DFT results

With r2SCAN+rVV10, we obtain for ordered Hg0.5Cd0.5Te (space group #115) a rms displacement along one axis at 298 K (Hg) of 0.202 Å, a rms displacement along one axis at 298 K (Cd) of 0.168 Å and a rms displacement along one axis at 298 K (Te) of 0.148 Å.

With r2SCAN meta-GGA, we obtain for Ba2Ag5In4 (space group Fmmm) a unscreened plasma energy of free electrons of 3.44 eV, a least unscreened plasma energy over polarisations of 3.31 eV, a lowest plasmon of 8.86 eV, a plasmonic quality −ε1/ε2 at 633 nm of 0.44, a sunlight absorbed by an opaque piece of 38 % and a daylight through a 10 nm film of 27 %.

Calculations on CaTaAsO6 (space group #163) (at 300 K) with r2SCAN meta-GGA yield a lattice thermal conductivity within one 100 nm grain (a) of 4.8 W/(m K), a lattice thermal conductivity within one 100 nm grain (b) of 4.8 W/(m K) and a lattice thermal conductivity within one 100 nm grain (c) of 2.3 W/(m K).

With r2SCAN with HSE06 band edges, we obtain for a Mg_Ge center in MgGeN2 (space group #122) (in equilibrium with the phases into which the crystal would decompose) (remark: further charges may be stable) a formation energy with Fermi level in mid gap of 2.95 eV.

Calculations on ZrCo5Ga7 (space group #44) with r2SCAN meta-GGA yield a volume of 13.6 Å³ per atom.

With r2SCAN+rVV10 with HSE06 band edges, we obtain for Fm-3m LiBr(100) on P-4m2 InGaP2(112) [zincblende (110)], fit 3 a valence offset (film less substrate) of -2.12 eV and a conduction offset (film less substrate) of 2.24 eV.

Calculations on Co7O2(AsO6)(AsO4) (space group #74) with r2SCAN+U yield an electron mass (along a) of 0.41 m_e, an electron mass (along b) of 0.41 m_e and an electron mass (along c) of 0.43 m_e.

Calculations on RbNa2NpI6 (space group R3) with r2SCAN+rVV10 yield a magnetisation of 0.11 T.